[r2SCAN + SOC] CrFeRuSi (chromium iron ruthenium silicide) (F-43m, no. 216): m_orb(Cr) for M ∥ [1 −1 1] = -0.012 Bohr magnetons, m_orb(Fe) for M ∥ [1 −1 1] = 0.013 Bohr magnetons, m_orb(Ru) for M ∥ [1 −1 1] = 0.002 Bohr magnetons, m_orb(Cr) for M ∥ [110] = -0.013 Bohr magnetons, m_orb(Fe) for M ∥ [110] = 0.003 Bohr magnetons, m_orb(Ru) for M ∥ [110] = 0.002 Bohr magnetons
[r2SCAN + SOC] CuGaCr4Se8 (copper gallium chromium selenide) (F-43m, no. 216): orbital moment of Cu for a-axis magnetisation = 0.006 Bohr magnetons, orbital moment of Cr for a-axis magnetisation = -0.004 Bohr magnetons
[r2SCAN + SOC] YCo2NiB (yttrium cobalt nickel boride) (P4/mmm, no. 123): m_orb(Co) for M ∥ [110] = 0.042 Bohr magnetons
[r2SCAN + SOC] VCrPt6 (P-6m2): orbital moment μ_L of V for spins parallel to the c axis = 0.068 Bohr magnetons, orbital moment μ_L of Cr for spins parallel to the c axis = 0.108 Bohr magnetons, orbital moment of V for a-axis magnetisation = 0.091 Bohr magnetons, orbital moment of Cr for a-axis magnetisation = 0.126 Bohr magnetons